First-principles data

compound & space group & system & method & result \\
\hline
wurtzite indium antimonide & - & under uniaxial strain of +1.5% in the [0001] direction, other dimensions fixed & PET-OMat-S (machine-learned potential) & softest optical mode frequency at q = 0 (negative if unstable) 30.01 cm⁻¹ \\
GaIn$_{2}$LiF$_{6}$ & Fm$\bar{3}$m & - & HSE06 hybrid DFT & calculated smallest valence-to-conduction band separation at the same k-point 3.80 eV \\